DFT results

Formula & Space group & Method & Remark & Result \\
\hline
rock-salt LiF & - & DFT-PBE & - & volume of the unit cell 66.85 Å³; number of atoms in the cell 8 \\
In$_4$Al$_2$Sb$_3$As$_3$ & #115 & DFT-r2SCAN & - & volume of the unit cell (Z = 1) 357.1 Å³ \\
Cs$_3$KBeBi$_2$ & #160 & DFT-r2SCAN & - & volume of the unit cell (hexagonal axes, 21 atoms) 1061 Å³; volume per atom 50.54 Å³ \\
HoCu4Ag & No. 216 & DFT-r2SCAN & - & volume of the unit cell (Z = 4) 350.9 Å³; volume per atom 14.62 Å³ \\
MoPt$_3$ & #47 & MACE-MPA-0 (machine-learned potential) & - & volume of the unit cell (Z = 1) 61.69 Å³ \\
cubic Laves phase NpIr$_2$ & - & PET-OMat-S (machine-learned potential) & - & volume of the unit cell (Z = 8) 429.8 Å³ \\
CaFe$_2$As$_2$ & #69 & DFT-PBE & doubtful & volume of the unit cell 332.8 Å³; number of atoms in the cell 20 \\
monoclinic TlGaSe$_2$ & - & r2SCAN-L & - & volume of the unit cell 1861 Å³; number of atoms in the cell 64 \\
ScAlO$_3$ & #167 & DFT (LDA) & - & volume of the unit cell (hexagonal axes, Z = 6) 275.0 Å³ \\
BaPtGaSn$_2$ & #107 & DFT-HSE06 & - & volume of the unit cell (10 atoms) 251.6 Å³ \\
TiPtCu$_2$ & #11 & DFT-r2SCAN & - & volume of the unit cell (Z = 4) 217.8 Å³; volume per atom 13.61 Å³ \\
LiBa2TiO6 & Fm-3m & DFT-r2SCAN & - & volume of the unit cell (Z = 4) 538.8 Å³ \\
Heusler ScCo$_2$Sn & - & DFT-r2SCAN & - & volume of the unit cell (Z = 4) 240.5 Å³; volume per atom 15.03 Å³ \\
Rb$_4$AuInSn$_3$ & #9 & DFT-r2SCAN & - & volume of the unit cell 1428 Å³; number of atoms in the cell 36; volume per atom 39.66 Å³ \\
rock-salt InN & - & r2SCAN+SOC & - & volume of the unit cell (8 atoms) 101.4 Å³ \\
LaRhIn & #189 & DFT-r2SCAN & - & volume of the unit cell (9 atoms) 209.2 Å³ \\